crystal, symmetry, system, theory, result
TiOCl3, P2_1, -, r2SCAN+rVV10, heat of formation -1.98 eV per atom
ScCoPdGa, F-43m, -, r2SCAN, density of electronic states at ε_F 0.30 per eV per atom
Cu2InS3, Cc, temperature: 300, r2SCAN, "four-phonon contribution to the total scattering rate of heat-carrying phonons at room temperature (BTE, r2SCAN) 17.9 %; phonon mean free path at 50% cumulative lattice thermal conductivity at room temperature (BTE, r2SCAN) 207.7 nm"
FeAsP, P21/c, at 300 K, r2SCAN, third-order anharmonic force in classically sampled thermal configurations as a percent of the harmonic force 11; 4ph percentage of the scattering rate of heat-carrying modes 3; off-diagonal contribution to lattice thermal conductivity in percent 0.00
BaSn2, P-3m1, -, HSE06 + spin-orbit coupling, undoped electrical conductivity over relaxation time at room temperature 6.3 ×10¹⁸ per Ω m s; undoped electrical conductivity over relaxation time at 600 K 13 ×10¹⁸ per Ω m s; undoped electrical conductivity over relaxation time at 900 K 21 ×10¹⁸ per Ω m s
Hf4Be2GeSiTe2, Pmm2, -, r2SCAN+rVV10, K_0 127 GPa
CuAlTeO6, P4_2nm, "(101) surface, O termination above Cu, O, O and Te, from the bulk band edges", HSE06, surface ionization potential 8.35 eV
ZnGa4As4S, R3m, "Mg_Ga defect, 3a (0, 0, 0.4), allowed μ_i giving the lowest defect ΔH_f", r2SCAN with HSE06 band edges, E_form at the VBM (q = 0) 0.98 eV; E_form at the VBM (q = -1) 1.01 eV